Computed values

crystal  symmetry  theory  remark  result
monoclinic FePS₃  C2/m, no. 12  BEEF-vdW  -  unit cell volume (20 atoms) 423.0 Å³
tetragonal LiCr₂PaO₈  I4̄m2, no. 119  r2SCAN meta-GGA  -  unit cell volume 305.5 Å³; number of atoms in the cell 24; volume per atom 12.73 Å³
tetragonal KIn₂CAs  P4mm, no. 99  DFT (PBE)  -  unit cell volume 135.9 Å³; number of atoms in the cell 5
tetragonal Be₂CdHgS₄  I4̄, no. 82  r2SCAN meta-GGA  -  unit cell volume (16 atoms) 305.9 Å³
Ba2TmCu3O6  P4/mmm  r2SCAN meta-GGA  -  unit cell volume 174.0 Å³; number of atoms in the cell 12; volume per atom 14.50 Å³
cubic MnIr₂Ge  Fm3̄m, no. 225  DFT (PBEsol)  -  unit cell volume 221.6 Å³; number of formula units Z 4
tetragonal AuInSn₂  P4/mmm, no. 123  DFT (PBEsol)  -  unit cell volume (4 atoms) 94.71 Å³
BaV3Rh5  P-1  r2SCAN meta-GGA  -  unit cell volume (36 atoms) 639.4 Å³
SrY2Te3  Immm  r²SCAN+rVV10  -  unit cell volume (12 atoms) 373.4 Å³
tetragonal Sc₂NbAlC  P4/mmm, no. 123  MS1  -  unit cell volume 86.61 Å³; number of formula units Z 1
SeO2  Aea2  r²SCAN+D3(BJ)  doubtful  unit cell volume (Z = 4) 190.2 Å³
FeF2  Imma  r²SCAN+U  -  unit cell volume (12 atoms) 223.7 Å³
orthorhombic Hf₃TiC₂N₂  Cmmm, no. 65  DFT-LDA  -  unit cell volume 177.7 Å³; number of formula units Z 2; volume per atom 11.10 Å³
trigonal HfSi₄C₅  P3m1, no. 156  GFN1-xTB (tight binding)  -  unit cell volume 122.8 Å³; number of atoms in the cell 10
trigonal RbAu₃Se₂  P3̄m1, no. 164  MACE-MPA-0 (machine-learned potential)  -  unit cell volume 190.0 Å³; number of atoms in the cell 6; volume per atom 31.67 Å³
rhombohedral Sr₃In₄O₉  R32, no. 155  DFT (PBEsol)  -  unit cell volume (hexagonal axes) 702.8 Å³; number of formula units Z 3; volume per atom 14.64 Å³